Calculations on CuSi$_2$ (#225) with r2SCAN yield a calculated E$_g$ of 0.00 eV. With HSE06, we obtain for a random alloy of La$_x$Bi$_{1-x}$VO$_4$ (x = 0.5) (#141) a calculated E$_g$ of 4.40 eV. With HISS, we obtain for the (11-20) facet of Zn$_2$CaSrSi$_2$ (#164) (t$_{film}$ = 8.4 Å) a CBM depth below vacuum of 2.93 eV. With r2SCAN, we obtain for AgCa$_3$Sr (#8) (remark: metallic, and in good metals electrons carry most of the heat) a K/μ of 2.37, a P-wave velocity V$_P$ of 3.38 km/s, a transverse wave speed c$_T$ of 1.75 km/s, an average speed of sound of 1.96 km/s, a Debye characteristic temperature of 173 K and a glass limit of κ$_{lat}$ of 0.34 W/(m·K).